[vdW-DF3-opt2] bismuth indium sulfide (BiInS4) (P2/m): volume of the unit cell = 147.4 Å³, number of formula units Z = 1, volume per atom = 24.57 Å³
[PET-OMat-S (machine-learned potential)] CdSnZn2Te4 (I-4): cell volume = 562.1 Å³, number of atoms in the cell = 16, volume per atom = 35.13 Å³